{"compound": "B2F4", "space_group": "P21/c", "method": "rev-vdW-DF2", "unit cell volume [Å³]": 163.7, "number of formula units Z": 2}
{"compound": "CdMgGe2As4", "space_group": "I-4, #82", "method": "PET-OMat-S (machine-learned potential)", "unit cell volume [Å³]": 415.2, "number of formula units Z": 2, "volume per atom [Å³]": 25.95}
{"compound": "Ru2YbSi2", "space_group": "I4/mmm, #139", "method": "MACE-MPA-0 (machine-learned potential)", "unit cell volume [Å³]": 171.6, "number of atoms in the cell": 10, "volume per atom [Å³]": 17.16}
{"compound": "VMnO4", "space_group": "P2/c, #13", "method": "r²SCAN+U", "unit cell volume (12 atoms) [Å³]": 118.1}